We ran r²SCAN+rVV10 on monoclinic RbUSe$_{2}$F (No. 11) and found that its distance to the convex hull is 0.0 meV per atom, its atomization energy per atom is 4.83 eV atom⁻¹, its calculated density is 5.67 g/cm³ and its ΔH$_{f}$ (incl. SOC) is -2.215 eV atom⁻¹.
We ran r²SCAN+rVV10 on Tl3Tb2HoS6 (C2/m) (remark: 4f levels left out) and found that its distance to the convex hull is 0.0 meV per atom, its calculated density is 6.93 g/cm³ and its ΔH$_{f}$ (incl. SOC) is -1.700 eV atom⁻¹.
We ran r2SCAN on monoclinic CuCd$_{2}$GaS$_{4}$ (No. 8) and found that its distance to the convex hull is 74 meV per atom, its atomization energy per atom is 3.27 eV atom⁻¹ and its calculated density is 4.62 g/cm³.
When LiBiMgO4 (Imma) is calculated with r2SCAN, the distance to the convex hull is 12 meV per atom, the atomization energy per atom is 4.22 eV atom⁻¹, the calculated density is 5.91 g/cm³ and the ΔH$_{f}$ (incl. SOC) is -1.732 eV atom⁻¹.
When monoclinic C$_{18}$H$_{16}$N$_{6}$ (No. 14) is calculated with r²SCAN+rVV10, the distance to the convex hull is 214 meV per atom, the atomization energy per atom is 5.11 eV atom⁻¹ and the calculated density is 1.40 g/cm³.
When Ba2Cu3O6 (P2/m) is calculated with r2SCAN, the distance to the convex hull is 0.0 meV per atom, the atomization energy per atom is 4.59 eV atom⁻¹ and the calculated density is 5.39 g/cm³.
When Na2ZnCl2F2 (C2/m) is calculated with r2SCAN, the distance to the convex hull is 25 meV per atom, the atomization energy per atom is 3.44 eV atom⁻¹ and the calculated density is 3.06 g/cm³.
We ran r²SCAN+rVV10 on monoclinic indium(II) selenide (InSe) (No. 12) and found that its distance to the convex hull is 36 meV per atom, its atomization energy per atom is 3.29 eV atom⁻¹ and its calculated density is 5.41 g/cm³. When InSe (rhombohedral, R3m) is measured, the density is 5.59 g/cm³.
When orthorhombic Na$_{3}$Ba$_{2}$EuBiSb$_{2}$ (No. 38) is calculated with r²SCAN+rVV10, the distance to the convex hull is 6 meV per atom, the atomization energy per atom is 3.04 eV atom⁻¹, the calculated density is 5.19 g/cm³ and the ΔH$_{f}$ (incl. SOC) is -0.996 eV atom⁻¹.
When RbCuNpS3 (Cmcm) is calculated with r2SCAN, the distance to the convex hull is 0.0 meV per atom, the atomization energy per atom is 4.53 eV atom⁻¹, the calculated density is 5.33 g/cm³ and the ΔH$_{f}$ (incl. SOC) is -1.545 eV atom⁻¹.
When rhombohedral barium hexafluoridorhodate(IV) (BaRhF$_{6}$) (No. 148) is calculated with r2SCAN, the distance to the convex hull is 64 meV per atom, the atomization energy per atom is 4.29 eV atom⁻¹ and the calculated density is 4.63 g/cm³.
We ran r²SCAN+rVV10 on hexagonal LaMg$_{3}$As$_{3}$ (No. 194) and found that its distance to the convex hull is 19 meV per atom, its atomization energy per atom is 3.76 eV atom⁻¹ and its calculated density is 4.10 g/cm³.
When Ba2EuI6 (P-62m) is calculated with r²SCAN+rVV10, the distance to the convex hull is 0.0 meV per atom, the atomization energy per atom is 3.75 eV atom⁻¹, the calculated density is 5.58 g/cm³ and the ΔH$_{f}$ (incl. SOC) is -1.996 eV atom⁻¹.
We ran r²SCAN+rVV10 on orthorhombic Ca$_{3}$PbPo$_{4}$ (No. 47) and found that its distance to the convex hull is 14 meV per atom, its atomization energy per atom is 3.73 eV atom⁻¹, its calculated density is 6.90 g/cm³ and its ΔH$_{f}$ (incl. SOC) is -1.171 eV atom⁻¹.
When ZnCO3 (Pnma) is calculated with r2SCAN, the distance to the convex hull is 49 meV per atom, the atomization energy per atom is 5.05 eV atom⁻¹ and the calculated density is 4.32 g/cm³. In experiments on ZnCO3 (smithsonite, R-3c), the density is 4.35 g/cm³ (approximate value, gem material).
We ran r2SCAN on orthorhombic ScNbNi$_{2}$Sn$_{2}$ (No. 31) and found that its distance to the convex hull is 0.0 meV per atom, its atomization energy per atom is 4.96 eV atom⁻¹, its calculated density is 7.47 g/cm³ and its ΔH$_{f}$ (incl. SOC) is -0.580 eV atom⁻¹.
When rhombohedral copper trifluoride (CuF$_{3}$) (No. 167) is calculated with r2SCAN, the distance to the convex hull is 0.0 meV per atom, the atomization energy per atom is 3.30 eV atom⁻¹ and the calculated density is 4.52 g/cm³.
When C16H14Cl2N2O2 (P-1) is calculated with r²SCAN+rVV10, the distance to the convex hull is 289 meV per atom, the atomization energy per atom is 4.97 eV atom⁻¹ and the calculated density is 1.62 g/cm³.
When Y4Se7S (P1) is calculated with r2SCAN, the distance to the convex hull is 34 meV per atom, the atomization energy per atom is 4.92 eV atom⁻¹ and the calculated density is 5.69 g/cm³.
We ran r2SCAN on triclinic Lu$_{5}$Y$_{11}$O$_{24}$ (No. 1) and found that its distance to the convex hull is 2 meV per atom, its atomization energy per atom is 7.24 eV atom⁻¹ and its calculated density is 6.36 g/cm³.
When triclinic C$_{12}$H$_{2}$AgBr$_{2}$N$_{4}$ (No. 2) is calculated with r²SCAN+rVV10, the distance to the convex hull is 478 meV per atom, the atomization energy per atom is 5.49 eV atom⁻¹ and the calculated density is 2.80 g/cm³.
We ran r2SCAN on orthorhombic Cs$_{2}$Li$_{3}$GaS$_{4}$ (No. 72) and found that its distance to the convex hull is 0.0 meV per atom, its atomization energy per atom is 3.53 eV atom⁻¹ and its calculated density is 3.38 g/cm³.
We ran r²SCAN+U on triclinic FrMn$_{2}$O$_{4}$ (No. 2) and found that its distance to the convex hull is 112 meV per atom, its calculated density is 5.89 g/cm³ and its ΔH$_{f}$ (incl. SOC) is -1.819 eV atom⁻¹.
We ran r²SCAN+rVV10 on monoclinic LaPS$_{4}$ (No. 14) and found that its distance to the convex hull is 51 meV per atom, its atomization energy per atom is 4.63 eV atom⁻¹ and its calculated density is 3.20 g/cm³.
When monoclinic Ag$_{2}$BiScSe$_{4}$ (No. 10) is calculated with r2SCAN, the distance to the convex hull is 35 meV per atom, the atomization energy per atom is 3.54 eV atom⁻¹, the calculated density is 6.93 g/cm³ and the ΔH$_{f}$ (incl. SOC) is -0.730 eV atom⁻¹.
When orthorhombic Cd$_{3}$TeSe$_{2}$ (No. 43) is calculated with r²SCAN+rVV10, the distance to the convex hull is 8 meV per atom, the atomization energy per atom is 2.63 eV atom⁻¹, the calculated density is 5.69 g/cm³ and the ΔH$_{f}$ (incl. SOC) is -0.644 eV atom⁻¹.
When orthorhombic CsSi$_{3}$As$_{3}$ (No. 55) is calculated with r²SCAN+rVV10, the distance to the convex hull is 0.0 meV per atom, the atomization energy per atom is 3.83 eV atom⁻¹ and the calculated density is 3.84 g/cm³.
We ran r²SCAN+U on triclinic RaLuFe$_{4}$O$_{7}$ (No. 1) and found that its distance to the convex hull is 31 meV per atom, its calculated density is 6.75 g/cm³ and its ΔH$_{f}$ (incl. SOC) is -2.204 eV atom⁻¹.
We ran r²SCAN+rVV10 on rhombohedral RbNaTlBi (No. 160) and found that its distance to the convex hull is 28 meV per atom, its atomization energy per atom is 2.08 eV atom⁻¹, its calculated density is 5.74 g/cm³ and its ΔH$_{f}$ (incl. SOC) is -0.372 eV atom⁻¹.
When triclinic Ag$_{2}$CuCdBr$_{6}$ (No. 1) is calculated with r²SCAN+rVV10, the distance to the convex hull is 59 meV per atom, the atomization energy per atom is 2.62 eV atom⁻¹ and the calculated density is 5.61 g/cm³.
We ran r2SCAN on triclinic LiNbAs$_{2}$O$_{7}$ (No. 1) and found that its distance to the convex hull is 50 meV per atom, its atomization energy per atom is 5.01 eV atom⁻¹ and its calculated density is 4.13 g/cm³.
We ran r2SCAN on monoclinic BaTe$_{4}$O$_{9}$ (No. 15) and found that its distance to the convex hull is 0.0 meV per atom, its atomization energy per atom is 4.07 eV atom⁻¹, its calculated density is 5.48 g/cm³ and its ΔH$_{f}$ (incl. SOC) is -1.439 eV atom⁻¹.